{"compound": "monoclinic CsGaP", "space_group": "C2/m, No. 12", "method": "r2SCAN", "unit cell volume [Å³]": 355.1, "number of atoms in the cell": 12}
{"compound": "orthorhombic Rb2SiP2", "space_group": "Ibam, No. 72", "method": "r²SCAN+rVV10", "unit cell volume [Å³]": 583.4, "number of atoms in the cell": 20}
{"compound": "monoclinic CoIrCu4In6", "space_group": "C2/m, No. 12", "method": "r2SCAN", "unit cell volume (24 atoms) [Å³]": 389.9, "volume per atom [Å³]": 16.25}
{"compound": "B2 TiPt", "method": "r²SCAN-L", "unit cell volume (Z = 1) [Å³]": 31.96}
{"compound": "tetragonal BeCo2Si", "space_group": "P4/mmm, No. 123", "method": "r²SCAN+rVV10", "unit cell volume [Å³]": 37.25, "number of formula units Z": 1}
{"compound": "rhombohedral Cs2K2CdAs2", "space_group": "R-3m, No. 166", "method": "r²SCAN+rVV10", "unit cell volume (hexagonal axes) [Å³]": 892.3, "number of formula units Z": 3, "volume per atom [Å³]": 42.49}
{"compound": "NiGe4", "space_group": "P-1", "method": "r2SCAN", "unit cell volume [Å³]": 1516, "number of formula units Z": 16}
{"compound": "trigonal NiPtBi2", "space_group": "P-3m1, No. 164", "method": "PET-OMat-S (machine-learned potential)", "unit cell volume [Å³]": 86.68, "number of formula units Z": 1, "volume per atom [Å³]": 21.67}
{"compound": "rhombohedral Sb8S3", "space_group": "R-3m, No. 166", "method": "r²SCAN+rVV10", "unit cell volume (hexagonal axes, Z = 3) [Å³]": 921.0, "volume per atom [Å³]": 27.91}
{"compound": "trigonal Hg5ZnS2Te4", "space_group": "P3m1, No. 156", "method": "r2SCAN", "unit cell volume [Å³]": 373.3, "number of atoms in the cell": 12}
{"compound": "cubic MgIn5O8", "space_group": "F-43m, No. 216", "method": "r2SCAN", "unit cell volume [Å³]": 760.6, "number of formula units Z": 4, "volume per atom [Å³]": 13.58}
{"compound": "monoclinic Cu2Ag2In", "space_group": "Cm, No. 8", "method": "PET-OMAD-S (machine-learned potential)", "remark": "doubtful: it relaxed to a cell whose proportions differ from the given one's by over 8%", "unit cell volume [Å³]": 153.7, "number of formula units Z": 2}
{"compound": "monoclinic ordered Sb2Se0.5Te2.5", "space_group": "Cm, No. 8", "method": "PBE+D3(BJ)", "unit cell volume (20 atoms) [Å³]": 601.9}
{"compound": "trigonal ScInSe2", "space_group": "P-3m1, No. 164", "method": "LDA", "unit cell volume (Z = 1) [Å³]": 94.55}
{"compound": "tetragonal Se4O12", "space_group": "I-4, No. 82", "method": "r²SCAN+D4", "unit cell volume (32 atoms) [Å³]": 497.3}
{"compound": "GeSe2", "space_group": "P-3m1", "method": "optB86b-vdW", "unit cell volume [Å³]": 69.00, "number of formula units Z": 1, "volume per atom [Å³]": 23.00}
{"compound": "ε-TaN", "space_group": "P-62m, No. 189", "method": "optB86b-vdW", "unit cell volume [Å³]": 68.52, "number of atoms in the cell": 6}
{"compound": "GeSi3", "space_group": "P3m1", "method": "PBEsol", "unit cell volume [Å³]": 84.17, "number of formula units Z": 1, "volume per atom [Å³]": 21.04}
{"compound": "monoclinic Li2Ti3VN6", "space_group": "Pm, No. 6", "method": "r2SCAN", "unit cell volume (12 atoms) [Å³]": 130.1}
{"compound": "CsCl-type RhAl", "method": "LDA", "unit cell volume [Å³]": 25.84, "number of atoms in the cell": 2}
{"compound": "rhombohedral KYS2", "space_group": "R-3m, No. 166", "method": "LDA", "unit cell volume (hexagonal axes) [Å³]": 288.2, "number of formula units Z": 3}
{"compound": "monoclinic ordered Sn0.5Si0.1Ge0.4", "space_group": "Cm, No. 8", "method": "SevenNet-0 (machine-learned potential)", "unit cell volume [Å³]": 588.5, "number of atoms in the cell": 20}
{"compound": "Ti3Se", "space_group": "Cmcm", "method": "HSEsol", "unit cell volume [Å³]": 250.1, "number of formula units Z": 4}
{"compound": "monoclinic PuSb3", "space_group": "C2/m, No. 12", "method": "r2SCAN", "unit cell volume (Z = 4) [Å³]": 435.4, "volume per atom [Å³]": 27.21}
{"compound": "HfCuSi2", "space_group": "P4/nmm", "method": "PBE", "unit cell volume (8 atoms) [Å³]": 122.6}
{"compound": "tetragonal PbSn", "space_group": "I-4m2, No. 119", "method": "PBEsol", "unit cell volume (4 atoms) [Å³]": 115.9}
{"compound": "Mo", "space_group": "Im-3m", "method": "r2SCAN", "unit cell volume (2 atoms) [Å³]": 31.40}
{"compound": "tetragonal Li2SrPbO4", "space_group": "I-42m, No. 121", "method": "r2SCAN", "unit cell volume (16 atoms) [Å³]": 210.4}
{"compound": "tetragonal PtAl", "space_group": "I4/m, No. 87", "method": "r2SCAN", "unit cell volume (Z = 8) [Å³]": 264.6}
{"compound": "niter (KNO3)", "method": "BLYP", "unit cell volume (Z = 4) [Å³]": 352.6, "volume per atom [Å³]": 17.63}
{"compound": "Ba4SnGe3O12", "space_group": "P1", "method": "PBEsol", "unit cell volume [Å³]": 340.7, "number of atoms in the cell": 20}
{"compound": "monoclinic HgCd4ZnTe2Se4", "space_group": "Cm, No. 8", "method": "r²SCAN+rVV10", "unit cell volume [Å³]": 703.4, "number of formula units Z": 2}